First-principles data

According to r²SCAN with HSE06 band edges, a Mg-for-Cu substitution (MgCu) in BaSrCu<sub>2</sub>Se<sub>2</sub>F<sub>2</sub> (P4mm) (in the growth limit that most favours this defect) (remark: further charges may be stable) has a formation energy with Fermi level at valence band top (charge +1) of 0.80 eV and a formation energy with Fermi level at valence band top (charge -1) of 5.39 eV. According to DFT-r2SCAN, MgScZr (I4mm) has a lowest optical phonon at the zone centre (negative if imaginary) of 184.0 cm⁻¹, a resistivity from phonons at 300 K (in the basal plane) of 34.94 μΩ cm, a resistivity from phonons at 300 K (along c) of 83.67 μΩ cm, an electron-phonon coupling constant λ of 0.426 and an electrons' mean free path at 300 K of 6.943 nm. According to DFT-r2SCAN, intermetallic Ba<sub>5</sub>ZnIn<sub>4</sub> (P4/mmm) has a nearest neighbours (Ba–Zn) of 3.59 Å and a nearest neighbours (Ba–In) of 3.68 Å. According to DFT-r2SCAN, NZP-type BaZr<sub>4</sub>(PO<sub>4</sub>)<sub>6</sub> has an electrons per atom (filled shells, O 2p) of 5.0 and a band centre from the valence band top (filled shells, O 2p) of -2.53 eV. According to r²SCAN+rVV10, sulvanite copper niobium selenide has a volume of 22.1 Å³/atom. At the r²SCAN+SOC level, ScPdPtSn (F-43m) shows a volume of 17.5 Å³/atom. According to r²SCAN+rVV10, a (10-10) slab of LiClO<sub>4</sub>·3H<sub>2</sub>O (P6<sub>3</sub>mc) (top layer 2 O, then ClOH<sub>2</sub>, from the bulk band edges) has a surface ionization energy of 8.20 eV. According to DFT-r2SCAN, a (10-10) slab of NaBeAs (sodium beryllium arsenide) (P6<sub>3</sub>/mmc) (top layer Be (out of BeAs), then As (out of BeAs) and 2 Na) has an outer atoms move out from slab middle (Be) of -0.35 Å. At the DFT-r2SCAN level, zinc tantalate (Pbcn) shows a rms displacement at 298 K (Zn, a) of 0.083 Å, a rms displacement at 298 K (Zn, b) of 0.095 Å, a rms displacement at 298 K (Zn, c) of 0.080 Å, a rms displacement at 298 K (Ta, a) of 0.067 Å, a rms displacement at 298 K (Ta, b) of 0.066 Å and a rms displacement at 298 K (Ta, c) of 0.063 Å. At the HISS+SOC level, a (110) slab of intermetallic MoPtPdNi (P4mm) (3.8 Å thick film) shows a calculated band gap of 0.00 eV. According to r²SCAN with HSE06 band edges, MnNi on amorphous Al2O3 (remark: a learned potential made the glass; doubtful) has a hole barrier of 3.823 eV. According to DFT-r2SCAN, Rb<sub>5</sub>CuO<sub>2</sub>Te (P4/mmm) has a r2SCAN gap without the coupling of 1.13 eV. According to DFT-r2SCAN, Cu<sub>2</sub>PtMoO<sub>6</sub> (copper platinum molybdenum oxide) (P2/c) (non-spin-polarized) has a volume of 13.5 Å³/atom. At the DFT-HSE06 level, NaAgSn<sub>2</sub>F<sub>10</sub>·2H<sub>2</sub>O (P1) shows a calculated band gap of 4.04 eV. According to r²SCAN+rVV10, tetragonal Hf<sub>3</sub>Ge<sub>2</sub>(111) on top of orthorhombic Cu<sub>2</sub>ZnSiS<sub>4</sub>(110) has a shortest distance across of 2.46 Å and an interface dipole of -0.655 eV. At the r²SCAN+rVV10 level, tetragonal SnO<sub>2</sub>(101) on top of TiO<sub>2</sub>(100) [P4<sub>2</sub>/mnm] shows a work of separation of 2.75 J/m², a shortest distance across of 1.99 Å and an interface dipole of 0.01 eV. According to DFT-HSE06, LiTlHgF<sub>6</sub> (lithium thallium mercury fluoride) (P-31c) has a calculated least direct gap of 3.48 eV, a calculated band gap with spin-orbit coupling of 3.37 eV and a calculated least direct gap with spin-orbit coupling of 3.37 eV. According to HSE06+BSE, Mg<sub>2</sub>RuH<sub>6</sub> (magnesium ruthenium hydride) (Fm-3m) (under uniaxial strain of +2% in the [111] direction) has a refractive index at 589 nm with excitons of 2.406. At the DFT-r2SCAN level, cubic Cs$_{2}$H$_{6}$KRh (Fm$\bar{3}$m, #225) shows a field gradient Vzz (Cs) of 0.00 ×10²¹ V/m², a field gradient Vzz (K) of 0.00 ×10²¹ V/m², a field gradient Vzz (Rh) of 0.00 ×10²¹ V/m², a field gradient Vzz (H) of 1.08 ×10²¹ V/m², a field gradient's asymmetry (H) of 0.00 and a quadrupole coupling size (H) of 0.075 MHz. According to DFT-r2SCAN, EuGa<sub>3</sub>(BO<sub>3</sub>)<sub>4</sub> (C2) has an energy of formation of -2.51 eV/atom. At the PET-OMat-S (machine-learned potential) level, MgY<sub>2</sub>GeN<sub>4</sub> (I-42m) (remark: without LO-TO splitting) shows a top optical phonon of 634 cm-1. At the r²SCAN+rVV10 level, CsUTiSe<sub>5</sub> (cesium uranium titanium selenide) (Pmma) shows a field gradient Vzz (Cs) of 2.05 ×10²¹ V/m², a field gradient's asymmetry (Cs) of 0.33, a quadrupole coupling size (Cs) of 0.170 MHz, a highest NQR line (Cs) of 0.036 MHz, a field gradient Vzz (Ti) of -3.26 ×10²¹ V/m² and a field gradient's asymmetry (Ti) of 0.07. According to DFT-r2SCAN, beta-barium hexafluorozirconate has an elastic constant (C44) of 58.1 GPa, an elastic constant (C55) of 20.8 GPa and an elastic constant (C66) of 17.4 GPa. At the DFT (LDA) level, BaPdSnSi2 (I4mm) shows a volume of 21.3 Å³/atom. According to DFT-r2SCAN, Au<sub>7</sub>Sb<sub>3</sub> (gold antimonide) (Immm) has a states at the Fermi level of 0.38 per eV per atom. At the r²SCAN+rVV10 level, intermetallic Cu<sub>7</sub>Ag<sub>3</sub> (P4/mmm) shows a ratio of the second-greatest to the greatest of the three principal plasma energies of 1, a share of sunlight that a flat surface absorbs of 17 %, a transmittance of daylight through a film 10 nm thick of 43 %, a plasmonic quality −ε1/ε2 at 633 nm of 2.23, a reflectance at 633 nm of 82 % and a contrast of the reflectance between polarisations at 633 nm of 2 points. According to DFT-r2SCAN, Ti<sub>2</sub>Mn<sub>5</sub>AlB<sub>2</sub> (titanium manganese aluminum boride) (P4/mbm) has a resistivity times mean free path along worst axis of 51.9 ×10⁻¹⁶ Ω m² and a spin polarisation of current of 28 %. According to DFT-r2SCAN, Ba<sub>4</sub>GdPt<sub>3</sub>O<sub>12</sub> (barium gadolinium platinum oxide) (C2/m) has a mean Bader basin volume (Ba) of 23.6 Å³, a mean Bader basin volume (Gd) of 13.6 Å³, a mean Bader basin volume (Pt) of 12.3 Å³ and a mean Bader basin volume (O) of 13.4 Å³. According to rev-vdW-DF2, CdHg2SnTe4 (I-4) (remark: without LO-TO splitting) has a top optical phonon of 131 cm-1. At the r²SCAN+rVV10 level, K<sub>3</sub>Np<sub>2</sub>PuTe<sub>6</sub> (potassium neptunium plutonium telluride) (C2/m) shows a site moments (Np) of 3.83 μB and a site moments (Pu) of 5.03 μB. According to DFT-r2SCAN, scandium digermanide (Cmcm) has a plasma energy of 5.6 eV, a root mean square Fermi speed of 0.77 ×10⁶ m/s, a coupling weighted logarithmic mean phonon energy of 17 meV, a coupling weighted root mean square phonon energy of 19 meV, a lambda times mean square phonon energy of 190 meV² and a phonon energy below which half of lambda lies of 17 meV. According to r²SCAN with HSE06 band edges, Al on Sn's site in BaSnSi3O9 (P-6c2) (in the growth that favours it most) (remark: further charges may be stable) has a formation energy with Fermi level at valence band top (charge -1) of 3.25 eV.